First-principles data

## platinum digermanide (PtGe₂) in Pnnm, #58, -1% biaxial strain in the (001) plane
PBEsol results
lowest q = 0 optical phonon frequency ν_opt (minus sign if imaginary): 72.96 cm⁻¹

## Zn2Hg3Te5 in I-4m2
PBEsol results
lowest q = 0 optical phonon frequency ν_opt (minus sign if imaginary): 20.11 cm⁻¹

## Ir3Pb2Al in P4/mmm, on the lattice of Ir3Ga2Al
PET-OMAD-S (machine-learned potential) results
lowest q = 0 optical phonon frequency ν_opt (minus sign if imaginary): 90.87 cm⁻¹

## Ti-Nb-In compound TiNbIn in I4mm, #107
PBEsol results
lowest q = 0 optical phonon frequency ν_opt (minus sign if imaginary): 167.7 cm⁻¹